DFT (r2SCAN) predicts that Hf<sub>6</sub>BBi<sub>2</sub> [P-62m] has an average net Bader charge per Hf atom of 0.87 e, an average net Bader charge per B atom of -1.95 e and an average net Bader charge per Bi atom of -1.63 e.
DFT (r2SCAN) predicts that Li<sub>2</sub>AgIrF<sub>8</sub> [Cmmm] has an average Bader volume of Li of 3.2 Å^3, an average Bader volume of Ag of 15.8 Å^3, an average Bader volume of Ir of 11.8 Å^3 and an average Bader volume of F of 13.9 Å^3.
r2SCAN+rVV10 predicts that 1L WSSe (S side down) contacted by Ag(100) has an energy per unit area to separate the interface into unrelaxed slabs of 0.701 J/m², an interfacial spacing of 2.65 angstrom and a contact work function of 4.356 eV.
DFT (r2SCAN) predicts that Pd6BP [P-31c] has a D(E<sub>F</sub>) of 0.42 per eV per atom.